| Compound | Space group | Method | Result |
|---|---|---|---|
| Ag3PbF7 (silver lead fluoride) | Cm | HSE06 | calculated minimum direct band gap 1.75 eV; calculated band gap with SOC 1.62 eV; calculated smallest direct gap including spin–orbit coupling (SOC) 1.67 eV |
| RbKPt2O4 (rubidium potassium platinum oxide) | Amm2 | HSE06 | calculated minimum direct band gap 1.34 eV |
| lithium hexafluorogermanate (Li2GeF6) | P4_2/mnm | r²SCAN0 | calculated minimum direct band gap 10.54 eV; crystal density 3.74 g/cm³; signed distance to the hull of all other phases (positive above) -70 meV/atom |
| MnTaO4 | P-1 | GW (G0W0 from r²SCAN) | calculated minimum direct band gap 2.35 eV; calculated band gap with SOC 2.32 eV; QP weight at the VBM 0.71; CBM quasiparticle weight Z 0.71 |
| C20H16FeN6O10 | P-1 | HSE06 | calculated minimum direct band gap 2.19 eV |
| NaGa2PaI8 (sodium gallium protactinium iodide) | P2/m | r²SCAN+rVV10 | calculated minimum direct band gap 0.49 eV; calculated band gap with SOC 0.37 eV |
| CTGS (Ca3Ga3TaSi2O14) | P321 | GW (G0W0 from r²SCAN) | calculated minimum direct band gap 6.88 eV; QP weight at the VBM 0.78; CBM quasiparticle weight Z 0.83; calculated band gap with SOC 6.81 eV; calculated smallest direct gap including spin–orbit coupling (SOC) 6.86 eV |
| Cs3Ca2PaO6 | C2/m | r2SCAN | calculated minimum direct band gap 3.26 eV; calculated band gap with SOC 2.99 eV |
| CuZn2AlS4 | I-4 | r2SCAN | calculated minimum direct band gap 2.18 eV |
| MgHg3Se4 | I-42m | GW (G0W0 from HSE06) | calculated minimum direct band gap 1.10 eV; QP weight at the VBM 0.75; CBM quasiparticle weight Z 0.78; calculated band gap with SOC 1.01 eV; calculated smallest direct gap including spin–orbit coupling (SOC) 1.01 eV |
| KSbSe2 | P-1 | r2SCAN | calculated minimum direct band gap 1.76 eV |
| C44H22F4N4 | P-1 | r²SCAN+rVV10 | calculated minimum direct band gap 0.53 eV |
| CdIn4P4Se | R3m | GW (G0W0 from r²SCAN) | calculated minimum direct band gap 1.30 eV; QP weight at the VBM 0.76; CBM quasiparticle weight Z 0.78; calculated band gap with SOC 1.26 eV; calculated smallest direct gap including spin–orbit coupling (SOC) 1.26 eV |
| Li6ZnF8 | Fm-3m | HSE06 | calculated minimum direct band gap 8.68 eV; calculated band gap with SOC 8.67 eV |
| Na3BeO3 (sodium beryllium oxide) | P2_1/c | HSE06 | calculated minimum direct band gap 2.32 eV |
| SrYAgS3 (strontium yttrium silver sulfide) | C2/m | HSE06 | calculated minimum direct band gap 1.82 eV; calculated band gap with SOC 1.77 eV |
| vanadium(II) phosphate (V3(PO4)2) | P2_1/c | HSE06 | calculated minimum direct band gap 3.32 eV |
| PbSn2GeTe4 | Cm | HSE06 | calculated minimum direct band gap 0.74 eV |
| Yb2RhOsO6 (ytterbium rhodium osmium oxide) | C2/m | HSE06 | calculated minimum direct band gap 0.47 eV |
| BaBe2(BO3)F3 | P6_3 | HSE06 | calculated minimum direct band gap 8.23 eV; calculated band gap with SOC 8.22 eV |
| K3Tl4I8 (potassium thallium iodide) | C2/m | HSE06 | calculated minimum direct band gap 0.30 eV |
| Sc4C3 (scandium carbide) | I-43d | HSE06 | calculated minimum direct band gap 0.97 eV |
| Y2HfO2N2 | Pbam | r2SCAN | calculated minimum direct band gap 1.51 eV |
| Sr3PN | Pm-3m | HSE06 | calculated minimum direct band gap 1.30 eV; calculated band gap with SOC 1.29 eV |
| BaMgCr2O8 | P-3m1 | HSE06 | calculated minimum direct band gap 3.99 eV; calculated band gap with SOC 3.99 eV |
| Ca2RuNbO6 (calcium ruthenium niobium oxide) | P2_1/m | HSE06 | calculated minimum direct band gap 1.57 eV |
| Tl2Se2O5 | P1 | HSE06 | calculated minimum direct band gap 4.38 eV; calculated band gap with SOC 4.23 eV; calculated smallest direct gap including spin–orbit coupling (SOC) 4.34 eV |
| Cs3(BF4)F2 | Cmc21 | HSE06 | calculated minimum direct band gap 6.75 eV; calculated band gap with SOC 6.74 eV |
| LiFePO4 | Pnma | HSEsol | calculated minimum direct band gap 3.99 eV |
| C11H21N2O5P | P2_1 | HSE06 | calculated minimum direct band gap 5.44 eV; calculated band gap with SOC 5.40 eV |
| magnesium perchlorate (Mg(ClO4)2) | P2_1/c | HSE06 | calculated minimum direct band gap 7.91 eV; calculated band gap with SOC 7.87 eV |
| C16H13NO6W | P-1 | r²SCAN+rVV10 | calculated minimum direct band gap 3.04 eV; calculated band gap with SOC 2.97 eV |